DFT results

formula	space group	system	functional	remark	result
Mn7GeN2	P4/mmm	-	DFT-r2SCAN	-	distance between the nearest manganese and nitrogen atoms 1.96 angstrom; distance between nearest manganese atoms 2.79 angstrom; distance between the nearest manganese and germanium atoms 2.82 angstrom
Ta5Cu	Cmmm	-	PET-OMat-S (machine-learned potential)	without LO-TO splitting	highest-frequency Γ mode without LO–TO splitting 174 cm-1
Y3RhNi	P21/m	(010) surface, 5.9 Å film	HISS	-	density of states within about 0.2 eV of the Fermi energy 0.471 states/eV per atom
w-BN	P63mc	S on N's site, in the growth that favours it most	r2SCAN with HSE06 band edges	-	E_form (EF at midgap) 4.99 eV
BaInF6	P2/c	-	DFT-r2SCAN	-	largest magnetic moment from the spin density integrated over an atomic sphere 0.46 μ_B
BaPb2S3	Immm	-	r2SCAN+rVV10	-	electron DOS effective mass 1.1 m0; electron effective density of states (Nc) at room temperature 2.9e+19 cm^-3; gap to the next-higher conduction band 0.10 eV; hole mass 0.40 m0; density-of-states mass md* for holes 1.0 m0; valence band effective density of states Nv at room temperature 2.5e+19 cm^-3
Ca4Sn2SeS7	Pm	-	DFT-PBEsol	-	heat of formation -1.4 eV atom⁻¹
Cs2RbCaF6	Fm-3m	-	DFT-r2SCAN	-	site-projected magnetic moment of Rb 0.04 μ_B; site-projected magnetic moment of F 0.16 μ_B
KPbPuCl6	P42nm	-	r2SCAN+U	-	Pu 5f PDOS per atom integrated over occupied states 5.2; normalized first moment of the occupied Pu 5f projected density of states about the VBM -0.50 eV; Cl 3p PDOS per atom integrated over occupied states 5.5; normalized first moment of the occupied Cl 3p projected density of states about the VBM -2.52 eV
CuGaS0.208Se1.792	I-42d	random alloy	DFT-r2SCAN	-	volume 21 Å³ per atom
Li6Ba4TaNbN8	C2	-	rev-vdW-DF2	-	theoretical electronic band gap 2.5 eV
Nb2V3Fe	P63/mmc	-	DFT-r2SCAN	-	Nb-site Vzz -1.21 ×10²¹ V/m²; asymmetry parameter of the electric field gradient at Nb 0.00; unsigned quadrupole coupling constant (QCC) of Nb 9.37 MHz; highest pure quadrupole resonance frequency of niobium 1.56 MHz; V-site Vzz -1.38 ×10²¹ V/m²; asymmetry parameter of the electric field gradient at V 0.28
Ba4ZnNb3O12	Im-3m	-	DFT-r2SCAN	-	imaginary part of the interband dielectric function at 3 eV 0.10; imaginary part of the interband dielectric function at 5 eV 5.0
YTlGeCl6	P312	on the lattice of YTlGeBr6	DFT-PBEsol	-	theoretical electronic band gap 3.8 eV
double perovskite Ba2LuSbO6	-	-	DSH	-	theoretical Eg^dir 6.767 eV
Ba2Pt3Ge5	Ibam	-	DFT-r2SCAN	-	net magnetic moment μ 0.0 μ_B/atom